{"formula": "melilite-type barium magnesium disilicate", "case": "aluminum at the magnesium position", "xc": "r²SCAN with HSE06 band edges", "transition level above valence band (+1/0) [eV]": 5.85, "transition level below conduction band (+1/0) [eV]": 0.42, "transition level above valence band (0/-1) [eV]": 5.98, "transition level below conduction band (0/-1) [eV]": 0.29}
{"formula": "thorium nitride iodide", "sg": "P4/nmm, no. 129", "case": "thorium vacancy", "xc": "HSE06", "transition level above valence band (+2/+1) [eV]": 1.48, "transition level below conduction band (+2/+1) [eV]": 2.24, "transition level above valence band (+1/-4) [eV]": 1.75, "transition level below conduction band (+1/-4) [eV]": 1.97}
{"formula": "delta′-strontium metasilicate", "sg": "P2₁/c, no. 14", "case": "oxygen self-interstitial", "xc": "HSE06", "remark": "further charges may be stable", "transition level above valence band (0/-1) [eV]": 2.94, "transition level below conduction band (0/-1) [eV]": 3.57, "transition level above valence band (-1/-2) [eV]": 3.07, "transition level below conduction band (-1/-2) [eV]": 3.44}
{"formula": "AsP₃Sn₂Zn₂", "sg": "C2, no. 5", "case": "oxygen at the arsenic position", "xc": "r²SCAN with HSE06 band edges", "transition level above valence band (+1/-1) [eV]": 0.78, "transition level below conduction band (+1/-1) [eV]": 0.61}
{"formula": "a-AlO (atomic ratio Al:O = 40:60)", "case": "arsenic at the aluminum position, site-to-site average", "xc": "HSE06", "remark": "this method failed its lab check; a learned potential made the glass", "transition level above valence band (+2/+1) [eV]": 2.53, "transition level below conduction band (+2/+1) [eV]": 2.93, "transition level above valence band (+1/0) [eV]": 1.82, "transition level below conduction band (+1/0) [eV]": 3.65, "transition level above valence band (0/-1) [eV]": 4.62, "transition level below conduction band (0/-1) [eV]": 0.85}
{"formula": "InO₆Sr₂Ta", "sg": "P2₁/c, no. 14", "case": "tantalum vacancy", "xc": "DD-RSH-CAM", "transition level above valence band (0/-1) [eV]": 2.69, "transition level below conduction band (0/-1) [eV]": 4.55, "transition level above valence band (-1/-5) [eV]": 3.35, "transition level below conduction band (-1/-5) [eV]": 3.90}
{"formula": "AgAlGe₂O₆", "sg": "C2/c, no. 15", "case": "silver vacancy", "xc": "r²SCAN with HSE06 band edges", "remark": "further charges may be stable", "transition level above valence band (0/-1) [eV]": 1.37, "transition level below conduction band (0/-1) [eV]": 1.87}
{"formula": "Ga₂S₄Te", "sg": "I4/m, no. 87", "case": "sulfur vacancy", "xc": "r²SCAN+rVV10 with HSE06 band edges", "transition level above valence band (+2/0) [eV]": 0.41, "transition level below conduction band (+2/0) [eV]": 2.18, "transition level above valence band (0/-1) [eV]": 0.86, "transition level below conduction band (0/-1) [eV]": 1.72}
{"formula": "Bi₂BrO₄Tb", "sg": "P4/mmm, no. 123", "case": "oxygen vacancy", "xc": "HSE06", "remark": "further charges may be stable; 4f levels left out", "transition level above valence band (+2/+1) [eV]": 2.25, "transition level below conduction band (+2/+1) [eV]": 0.03, "transition level above valence band (+1/0) [eV]": 2.27, "transition level below conduction band (+1/0) [eV]": 0.00}
{"formula": "tungstenite (tungsten disulfide)", "sg": "P6₃/mmc, no. 194", "case": "nitrogen at the sulfur position neighboring chlorine at the sulfur position", "xc": "HSE06", "remark": "at or just beyond a band edge in HSE06", "transition level above valence band (0/-1) [eV]": 1.58, "transition level below conduction band (0/-1) [eV]": -0.07}
{"formula": "hexagonal La2O3", "sg": "P-3m1", "case": "Al on La's site next to N on O's site", "xc": "HSE06", "remark": "Al_La–N_O(+5) may not be converged", "transition level above valence band (+5/+4) [eV]": 1.37, "transition level below conduction band (+5/+4) [eV]": 3.93}
{"formula": "c-silicon", "case": "selenium-vacancy complex", "xc": "HSE06", "remark": "at or just beyond a band edge in HSE06", "transition level above valence band (+2/+1) [eV]": -0.01, "transition level below conduction band (+2/+1) [eV]": 1.15}
{"formula": "pseudocubic Si3P4", "sg": "P-43m", "case": "P on Si's site", "xc": "HSE06", "remark": "further charges may be stable", "transition level above valence band (+1/0) [eV]": 0.97, "transition level below conduction band (+1/0) [eV]": 0.04}
{"formula": "Bi₂Ca₄O", "sg": "I4/mmm, no. 139", "case": "bismuth antisite on the oxygen site", "xc": "DD-RSH-CAM", "transition level above valence band (0/-1) [eV]": 1.12, "transition level below conduction band (0/-1) [eV]": 0.43}
{"formula": "CdInPSe", "sg": "R3m, no. 160", "case": "lithium at the cadmium position", "xc": "r²SCAN+rVV10 with HSE06 band edges", "transition level above valence band (0/-1) [eV]": 0.05, "transition level below conduction band (0/-1) [eV]": 1.31}
{"formula": "B₄HoMo", "sg": "Pbam, no. 55", "case": "silicon at the boron position, 4h site at (0.21, 0.81, 0.5)", "xc": "HSE06", "remark": "further charges may be stable; 4f levels left out", "transition level above valence band (+1/0) [eV]": 0.51, "transition level below conduction band (+1/0) [eV]": 0.00}